Within DFT (r2SCAN), tetragonal AgCuCdSiS4 in I-4, no. 82 is found to have a hole effective mass mh* harmonically averaged over directions of 0.588 m_0.